First-principles data

Ca2Ge4MnRh3 in P-4m2 / DFT (r2SCAN) / maximum sphere-projected spin moment: 3.59 μ_B
AgCu8 in C2/m / EAM (force field) / elastic-constant Debye temperature T_D: 227.4 K
Am4Mn3NiO12 in P-1 / r²SCAN+U / Ni local moment: -1.64 μ_B
GeTi2Zn in I4/mmm / DFT (r2SCAN) / theoretical density: 6.400 g/cm3 / avg. NN distance r_NN: 2.774 Å / cell parameter a: 3.940 Å / lattice parameter c: 7.813 Å / average distance from the Ge site to its 12 nearest neighbors: 2.778 Å
B12LaMg in P4/mmm / DFT (r2SCAN) / PDOS(E_F) of lanthanum 5d orbitals per eV per atom of La: 0.39 / PDOS(E_F) of lanthanum 4f orbitals per eV per atom of La: 0.10 / PDOS(E_F) of boron 2p orbitals per eV per atom of B: 0.045
Ba2Cu3O6Tm in P4/mmm / r²SCAN+U (remark: 4f levels left out) / ΔE_hull: 0.0 meV/atom / theoretical density: 6.96 g/cm3 / total magnetization excluding 4f moments: 0.00 μB per formula unit
Y-211 (BaCuO5Y2) / DFT (r2SCAN) / a-axis hole effective mass: 12 m_e / effective mass of holes in the b direction: 22 m_e / hole mass parallel to the c-axis: 39 m_e
Cu2Ga5Sc5 in C2/m / DFT (r2SCAN) / PDOS(E_F) of scandium 3d orbitals per eV per atom of Sc: 0.62 / PDOS(E_F) of copper 3d orbitals per eV per atom of Cu: 0.095 / PDOS(E_F) of gallium 4s orbitals per eV per atom of Ga: 0.016 / PDOS(E_F) of gallium 4p orbitals per eV per atom of Ga: 0.29
Sr2AuAs2 in C2/m / r²SCAN+rVV10 / G: 30.6 GPa / Young's modulus: 77.4 GPa / Poisson ratio (ν): 0.27 / theoretical density: 6.61 g/cm3 / bulk modulus −V(∂P/∂V): 53.7 GPa / universal anisotropy index (5G_V/G_R + K_V/K_R − 6): 0.73
Zr3Ni8Au in P3m1 / DFT (r2SCAN) / electronic density of states at the Fermi level N(E_F): 0.72 per eV per atom
MgRh2O4(100) covered by TiN(100) / r²SCAN+rVV10 with HSE06 band edges (remark: this method failed a lab check: a barrier's change between two metals on one substrate) / n-type Schottky barrier height: 1.98 eV / p-type Schottky barrier height: 1.14 eV
ZrN on CdZnTe2(001) / DFT (r2SCAN) / interfacial energy: 0.69 J/m2
BaO6PdPt in P312, T = 600 K / DFT (r2SCAN) / phonon frequency below which 50% of the heat is carried: 64 cm-1 / phonon frequency below which 90% of the heat is carried: 235 cm-1
Ga5Si in P-62m, with the lattice vectors of Al5Si / DFT (r2SCAN) (remark: doubtful) / ρλ product along [001]: 4.670 10⁻¹⁶ Ω m²
CoCs2FS2 in P-3m1 / hybrid DFT (HSE06) / second-order elastic constant C33: 105.1 GPa / second-order elastic constant C44: 27.88 GPa / Hill-averaged Poisson ratio: 0.243 / longitudinal sound speed in the polycrystalline material: 4.336 km/s / transverse acoustic velocity v_T in polycrystalline form: 2.526 km/s / elastic-constant Debye temperature T_D: 297.2 K
Cu3SSe2TaTe in Cm / DFT (r2SCAN) / B/G: 1.54 / longitudinal sound velocity v_L: 3.43 km/s / transverse sound velocity: 2.03 km/s / average speed of sound: 2.25 km/s / Debye characteristic temperature: 235 K / lower limit of lattice thermal conductivity: 0.51 W/(m K)
Al2O3, potassium hopping between interstitial positions, corundum, q=+1 / hybrid DFT (HSE06) (remark: this method missed its lab check) / E_m in the (0 0 1) plane: 2.81 eV
F9K3Ni2Sr in P-3m1 / hybrid DFT (HSE06) / computed E_gap: 6.52 eV
CMgScY2 in P4/mmm / DFT (r2SCAN) / C_abs/V of a small sphere in water (400–700 nm): 16 μm²/μm³ / C_abs/V of a small sphere in water (700–1350 nm): 7.0 μm²/μm³
epsilon-FeSi / PET-MAD-S 1.6 (machine-learned potential) / wavenumber of the lowest-lying optical phonon at the Brillouin zone centre (negative if imaginary): 207.1 cm-1 / orientation-averaged phonon thermal conductivity at 300 K: 16.65 W/(m K) / orientation-averaged phonon thermal conductivity at 300 K for isotopically pure material: 16.91 W/(m K); vs experiment: thermal conductivity = 10.1 W/(m K) (293 K)
Ga3IrSc3 in C2/m / DFT (r2SCAN) / product of resistivity and electron mean free path along the least favourable axis: 76.5 ×10⁻¹⁶ Ω m²
NbRh2Ru4Ta in P4/mmm / DFT (PBEsol) / second-order elastic constant C33: 414.1 GPa / second-order elastic constant C44: 211.0 GPa / Hill-averaged Poisson ratio: 0.283 / longitudinal sound speed in the polycrystalline material: 6.221 km/s / transverse acoustic velocity v_T in polycrystalline form: 3.423 km/s / elastic-constant Debye temperature T_D: 468.4 K
Fe2S6Te in P4_2/mnm, P = 20 GPa / PET-OMat-S (machine-learned potential) / volume: 15.6 A^3/atom
Pd2SbSc in I4/mmm / DFT (r2SCAN) / volume: 17.7 A^3/atom